Computed values

Formula; Space group; Theory; Unit cell volume [Å³]; Number of formula units Z; Volume per atom [Å³]
V4InGaC2; P-6m2; WC; 98.54; 1; 12.32